DFT results

BaOsO3 (Pm-3m) by r2SCAN meta-GGA => net moment 0.00 μB/atom
CoPdPt2 (P4/mmm), parallel spins by PBEsol+SOC => net moment 0.67 μB/atom